crystal  symmetry  functional  remark  net moment per formula unit [μB]
LiZrCuP2  P3m1, No. 156  DFT (PBE)  -  0.00
La4Bi3Te  R-3m, No. 166  r2SCAN+rVV10  -  0.00
Cu16CdZn7Si7PoTe32  Cm, No. 8  HSEsol  -  0.00
CsZn2SnP3  Ama2, No. 40  r2SCAN meta-GGA  -  0.00
FeCo5Ga4  P4/mmm, No. 123  r2SCAN meta-GGA  -  5.04
Rb2KAlO3  C2/m, No. 12  r2SCAN meta-GGA  -  0.00
ScCo2Sn  Pm-3m  r2SCAN meta-GGA  another spin order may be lower  1.51
FeSn2(BO3)2  C2/m  r2SCAN+U+rVV10  -  0.00
MnFe3Pt  I4mm, No. 107  TASK  another spin order may be lower  12.60
ErRhIrSi2  P4/nmm, No. 129  DFT (PBE)  4f moments left out  0.00
Mn2Au2O5  P21/m  r2SCAN+U  -  0.00
NbMoIr3Co3  Amm2, No. 38  SOGGA  another spin order may be lower  1.20
Na2InRhF8  P-1, No. 2  r2SCAN+rVV10  -  0.00
NaAg3S2  R-3m  r2SCAN meta-GGA  -  0.00
Li2YMnSe4  P2/m  r2SCAN meta-GGA  -  4.0
ScNi2Pd2H4  C2/m, No. 12  r2SCAN meta-GGA  -  0.00
CsCuCrF6  Imma, No. 74  r2SCAN+rVV10  -  0.00
Zr5Pd6Sn6Sb3  P2221, No. 17  DFT (PBEsol)  -  0.00
GdYAl2O6  Pmn21  r2SCAN meta-GGA  the magnetic order is undecided  7.0
Sc2CO  R-3m, No. 166  r2SCAN+rVV10  -  0.00
Co3BeAl2  P-3m1, No. 164  r2SCAN meta-GGA  -  0.00
KNaRhH5  Ama2  r2SCAN meta-GGA  -  0.00
Dy3NiAl3Ge2  P-62m  r2SCAN+rVV10  4f moments left out  0.00
Mg2FeNb2O8  C2/c, No. 15  r2SCAN+U  the magnetic order is undecided  4.00
Dy14In2O23(O2)  P1, No. 1  r2SCAN meta-GGA  4f moments left out  0.00
MnNbF6  Fm-3m  r2SCAN+U  -  0.00
SrBi2O4  I4/mmm  HSE06 hybrid DFT  -  0.00
CsHgI2Br  Pbam, No. 55  r2SCAN+rVV10  -  0.00
TiAlO3  R3c, No. 161  AM05  another spin order may be lower  1.00
CaPd8Al4  I4/mmm, No. 139  DFT (PBE)  -  0.00
Zr6AuBi  Pm-3, No. 200  r2SCAN meta-GGA  -  0.00
Mn2Fe5Zn  I4/mmm, No. 139  optB88-vdW  doubtful; another spin order may be lower  6.56